Computed values

r2SCAN+rVV10 gives non-crystalline Si₀.₄N₀.₃₅H₀.₂₅ (2.355 g/cm3) (remark: a learned potential made the glass) a P of -1.3 GPa.
r2SCAN+rVV10 predicts that non-crystalline C₀.₅₈H₀.₄₂ (1.526 g/cm3) (remark: a learned potential made the glass) has a P of 1.8 GPa.
r2SCAN+rVV10 gives non-crystalline Si₀.₆H₀.₂₇C₀.₁₃ (1.908 g/cm3) (remark: a learned potential made the glass; the alloy has partly unmixed) a P of -1.4 GPa.